Simulation summary

Within HSE06 hybrid DFT, C18H10N2O2S2 (Cc) is found to have a theoretical band gap of 2.4 eV. Within r²SCAN-L, Co6HfZr2Si6 (Fmmm) is found to have a theoretical band gap of 0.0 eV. Within HSE06 hybrid DFT, HfSe2S (P21/m) is found to have a theoretical band gap of 1.1 eV. Within HSE06 hybrid DFT, orthorhombic FeYSr2O5 (Cmc21) is found to have a theoretical band gap of 4.3 eV. Within r2SCAN meta-GGA, orthorhombic In2O3 (Pbcn) is found to have a theoretical band gap of 1.6 eV. Experiment gives In2O3 (Ia-3) a band gap of 2.8 eV (indirect). Within HSE06 hybrid DFT, Ba3IrO6 (C2/m) is found to have a theoretical band gap of 1.9 eV. Within HSE06 hybrid DFT, monoclinic IrCuSr3O6 (C2/c) is found to have a theoretical band gap of 1.6 eV. Zr4Ta (P-1) was studied in r2SCAN meta-GGA, where its theoretical band gap equals 0.0 eV. Within HSE06 hybrid DFT, monoclinic Pd4TiHf2P4 (Pm) is found to have a theoretical band gap of 0.0 eV. monoclinic Mg2VP3O11 (P21/c) was studied in r²SCAN+U, where its theoretical band gap equals 1.7 eV. Within HSEsol, rhombohedral AlPt2Y (R-3m) is found to have a theoretical band gap of 0.0 eV. orthorhombic HfMn3SrN5 (Cmcm) was studied in HSE06 hybrid DFT, where its theoretical band gap equals 0.5 eV.